First-principles data

- NaCl-type TmS: r²SCAN with the coupling to phonons γ (r2SCAN) 3.42 mJ/(mol K²)
- Cs2AgCd (space group R3m): r²SCAN with the coupling to phonons γ (r2SCAN) 8.53 mJ/(mol K²)